Calculated properties

With r2SCAN+U, we obtain for Mn$_{3}$Sr$_{4}$O$_{10}$ (Cmce) a net magnetization of 0.00 μ_B/atom.
With r2SCAN, we obtain for SnCr$_{2}$Ag$_{2}$S$_{6}$ (C2/m) (for T = 300 K) a frequency below which phonons contribute 50% of κ$_{L}$ in 100 nm grains of 76 cm^-1 and a frequency below which phonons contribute 90% of κ$_{L}$ in 100 nm grains of 169 cm^-1.
Calculations on IrLa$_{2}$O$_{6}$ (P2$_{1}$/c) with PBEsol+DMFT at 600 K yield a magnetic-ion contribution to the states at the poorer edge of the DMFT gap (0 if there is no gap or a wide band sets it) of 43 %.
Calculations on Lu$_{2}$Ba$_{3}$O$_{5}$Te (P4/mmm) with r2SCAN yield an n-type DOS effective mass of 0.54 m0, an effective density of states for electrons at T = 300 K of 9.9e+18 cm⁻³, an energy separation to the next conduction band of 0.52 eV, an effective mass (holes) of 0.86 m0, a m*$_{DOS}$,h of 4.3 m0 and a N$_{V}$ (300 K) of 2.2e+20 cm⁻³.
With optB86b-vdW+SOC, we obtain for Fe$_{2}$Si (P$\bar{6}$2m) a DOS within ~0.2 eV of E$_{F}$ of 0.648 states/eV per atom, a largest local spin magnetic moment μ$_{spin}$ of 2.235 Bohr magnetons and a magnitude of the largest atomic orbital magnetic moment of 0.055 Bohr magnetons.
Calculations on CrInFeF$_{6}$ (C2) with r2SCAN+U yield a volume magnetization μ$_{0M}$ of 0.55 T.
Calculations on Rb$_{2}$Te$_{2}$ (P$\bar{6}$2m) with r2SCAN+rVV10 yield a bulk modulus of 14 GPa.
With LAK, we obtain for Cs2RbK3TeS2Se3 (P1) (remark: doubtful: it includes the strain energy of another functional's geometry) a formation energy per atom of -1.11 eV atom⁻¹.